Computed values

| crystal | symmetry | case | method | remark | result |
|---|---|---|---|---|---|
| B4PAs2Sb | R3m | - | DFT-PBEsol | - | m_h* (harmonic average over directions) 0.283 m0; polycrystalline shear modulus in the Voigt-Reuss-Hill approximation 118.5 GPa; Young's modulus (Voigt–Reuss–Hill average) 274.9 GPa; elastic stiffness coefficient c11 301.3 GPa; elastic stiffness coefficient c12 55.06 GPa |
| LaAgIn | Imm2 | - | DFT-r2SCAN | - | heat of formation -0.5 eV/atom |
| Zr4CuSe4S4 | F-43m | (001) surface, 10.4 Å thin film | DFT (LDA) | - | D(E) averaged from about 0.2 eV below to about 0.2 eV above E_F 0.310 states/eV per atom |
| Mg2Zn3Se4Te | R3m | - | DFT-PBEsol | - | lowest Γ-point phonon frequency excluding acoustic modes (imaginary reported as negative) 24.49 cm^-1 |
| Rh2AlSi2 | P-3m1 | - | DFT-r2SCAN | - | elastic modulus c11 267 GPa; elastic modulus c12 97.1 GPa; elastic modulus c13 140 GPa; elastic modulus c33 373 GPa; elastic modulus c44 45.8 GPa; elastic modulus c14 -3.6 GPa |
| TiAuZn6 | P4/mmm | - | DFT-r2SCAN | - | bulk modulus 115 GPa |
| Fe5RhIr6 | Cmmm | - | DFT-r2SCAN | - | average Bader volume of Fe 9.4 Å^3; average Bader volume of Rh 13.6 Å^3; average Bader volume of Ir 16.8 Å^3 |
| Mg6Rh5Ga | Immm | - | DFT-r2SCAN | - | N_4d(E_F) of Rh in states/(eV·Rh atom) 0.32; N_4s(E_F) of Ga in states/(eV·Ga atom) 0.073; N_4p(E_F) of Ga in states/(eV·Ga atom) 0.40 |
| Na2HgSiO4 | I-42m | - | DFT-r2SCAN | - | volume per atom 14 Å³/atom |
| Ru2Co3Ni5Ag6 | P1 | - | DFT-HSE06 | doubtful: it includes the strain energy of another functional's geometry | heat of formation 0.2 eV/atom |
| Sr3RhO5 | P21/m | - | DFT-r2SCAN | - | volume per atom 15 Å³/atom |
| Hf2ZrIrAg2Al3 | Amm2 | - | DFT-r2SCAN | - | N_5d(E_F) of Hf in states/(eV·Hf atom) 1.05; N_4d(E_F) of Zr in states/(eV·Zr atom) 1.04; N_5d(E_F) of Ir in states/(eV·Ir atom) 0.37; N_4d(E_F) of Ag in states/(eV·Ag atom) 0.11; N_3p(E_F) of Al in states/(eV·Al atom) 0.38 |
| Sr2PuS4 | Pbam | - | DFT-HSE06 | - | calculated bandgap 1.6 eV |
| FrNdZnSe3 | Cmcm | - | r²SCAN+rVV10 | - | heat of formation -1.6 eV/atom |
| Mn6Ge2P | P-62m | spins ferromagnetic | DFT-r2SCAN | doubtful: it relaxed to a cell whose proportions differ from the given one's by over 8% | volume per atom 13 Å³/atom |
| CsCdPuS3 | Cmcm | - | r²SCAN+rVV10 | - | absolute difference between majority- and minority-spin VBM energies 1.73 eV; onset of opposite-spin states above the bottom of the conduction band 1.05 eV |